r2SCAN run on GeRu4V3 (Pmmm) finished: computed band-gap energy = 0.0 eV
HSE06 run on Ag2Ga2HfIr2Ti (P-4m2), in the HfTiIr2Cu2Ga2 lattice finished: computed band-gap energy = 0.0 eV
HSE06 run on AlCaO6TiY (P2_1) finished: computed band-gap energy = 5.1 eV
PBEsol run on γ′-AlNi3 (Pm-3m) finished: computed band-gap energy = 0.0 eV [experiment: band gap 0 eV (Cu3Au type, a metal, no gap)]
HSE06 run on GaLuO6Zn3 (R3m) finished: computed band-gap energy = 3.3 eV
HSE06 run on KPPbS4 (Pnma) finished: computed band-gap energy = 3.2 eV
evGW@r2SCAN run on AgAlO2 (Pna21), +4.5% uniaxial strain along [001] finished: computed band-gap energy = 3.1 eV [experiment: unstrained AgAlO2 (orthorhombic β, Pna21): band gap 2.95 eV]
HSE06 run on KScO2 (P63/mmc) finished: computed band-gap energy = 5.5 eV
r2SCAN+rVV10 run on C10H5N3O2 (Pna2_1) finished: computed band-gap energy = 2.2 eV
HSE06 run on MoNb5W4 (P4/mmm) finished: computed band-gap energy = 0.0 eV
vdW-DF-cx run on CMg2 (Fm-3m) finished: computed band-gap energy = 0.7 eV
HSE06 run on VOF2 (Cc) finished: computed band-gap energy = 3.7 eV
LDA run on Heusler Co2FeSn (Fm-3m) finished: computed band-gap energy = 0.0 eV
HSE06 run on KCmSiSe4 (P21) finished: computed band-gap energy = 3.1 eV
r2SCAN+rVV10 run on Br2ErI (C2/m) (remark: 4f levels left out) finished: computed band-gap energy = 3.6 eV
M06-SX run on S3Se3Sn2Zr (P3m1), in the ZrPt2S3Se3 lattice finished: computed band-gap energy = 0.8 eV